Simulation summary

According to GGA-PBEsol, TaIrGa5 [P4/mmm] has an elastic tensor component C44 of 54.67 GPa, a ν (Hill average) of 0.382, a longitudinal acoustic velocity (polycrystalline average) of 4.210 km/s, a transverse elastic wave velocity in the polycrystal of 1.839 km/s and an elastic Debye temperature θD of 244.5 K.

According to GGA-PBEsol, LiYPtSn [F-43m] has an elastic tensor component C44 of 75.52 GPa, a ν (Hill average) of 0.270, a longitudinal acoustic velocity (polycrystalline average) of 4.422 km/s, a transverse elastic wave velocity in the polycrystal of 2.483 km/s and an elastic Debye temperature θD of 312.0 K.

At the PET-MAD-S 1.6 (machine-learned potential) level, Ba2AsCl [P4/mmm] shows an elastic tensor component C44 of 15.15 GPa, a ν (Hill average) of 0.231, a longitudinal acoustic velocity (polycrystalline average) of 3.755 km/s, a transverse elastic wave velocity in the polycrystal of 2.221 km/s and an elastic Debye temperature θD of 221.9 K.

At the PET-OMat-S (machine-learned potential) level, CaZrO3 [R-3] shows an elastic tensor component C44 of 51.80 GPa, a ν (Hill average) of 0.305, a longitudinal acoustic velocity (polycrystalline average) of 6.844 km/s, a transverse elastic wave velocity in the polycrystal of 3.628 km/s and an elastic Debye temperature θD of 501.2 K.